With r2SCAN+U, we obtain for triclinic NaTiSi2O6 (P-1, triclinic) a principal component of the electric field gradient at the sodium site of 1.31 ×10²¹ V/m², an EFG asymmetry parameter η at the Na site of 0.34, an absolute value of eQV_zz/h at the sodium nucleus of 3.30 MHz, a max. NQR freq. (Na) of 1.68 MHz, a principal component of the electric field gradient at the titanium site of 6.80 ×10²¹ V/m² and an EFG asymmetry parameter η at the Ti site of 0.26.

Calculations on amorphous tantalum germanium titanium oxide (Ge/(Ta+Ge+Ti) = 0.26, Ti/(Ta+Ge+Ti) = 0.22) with r2SCAN+rVV10 (remark: a learned potential made the glass; this method failed its lab check; its conductivities tend to be low) yield an Allen–Feldman thermal conductivity κAF at 300 K of 0.697 W m-1 K-1 and a thermal diffusivity at 300 K of 0.312 mm²/s.

With DFT-r2SCAN, we obtain for orthorhombic niobium(V) oxide (Nb2O5) (Pnma, orthorhombic) a formation energy of -2.8 eV atom⁻¹. When Nb2O5 (phase not stated) is measured, the formation enthalpy is -463.2 kcal/mol (298 K).

With DFT-r2SCAN, we obtain for triclinic Y4Zr3O12 (P1, triclinic) (remark: signs depend on the cell's orientation) a piezoelectric modulus d21 of -2.0 pC/N, a piezoelectric modulus d22 of 3.8 pC/N, a piezoelectric modulus d23 of 0.3 pC/N, a piezoelectric modulus d24 of -2.4 pC/N, a piezoelectric modulus d25 of -0.3 pC/N and a piezoelectric modulus d26 of -0.7 pC/N.

With DFT-r2SCAN, we obtain for rhombohedral Y2MgNi9 (R3m, rhombohedral) a net spin moment of 0.2 μB/atom.

With LAK, we obtain for GaAl5N3P3 (P3m1) (remark: doubtful: it includes the strain energy of another functional's geometry) a formation energy of -0.8 eV atom⁻¹.

With DFT-r2SCAN, we obtain for rhombohedral Fe6Ga (R-3m, rhombohedral) a ρλ product along the least favorable axis of 12.5 ×10⁻¹⁶ Ω m² and a spin polarization P of the electric current of 82 %.

With r2SCAN+rVV10, we obtain for monoclinic InSnSiN3 (Pm, monoclinic) an average volume per atom of 18 Å³/atom.

Calculations on tetragonal Y2Au4Zn3In (P-4m2, tetragonal) with DFT-r2SCAN (remark: elastically unstable) yield a volumetric mass density of 10.6 g/cm^3.

With DFT-r2SCAN, we obtain for tetragonal LaRh2AsP (P4/nmm, tetragonal) a colour parameter L* of 73, an a* (CIELAB colour) of 1, a CIELAB b* of 5 and a C*ab of 5.

With MACE-MPA-0 (machine-learned potential), we obtain for ScSbRu2O6 (C2/m) an average volume per atom of 12 Å³/atom.

With r2SCAN+U, we obtain for tetragonal Fr2MoOF5 (I4mm, tetragonal) a fully spin-polarised energy range at the top of the valence band of 2.48 eV and an energy separation between the spin-up and spin-down conduction band minima of 0.59 eV.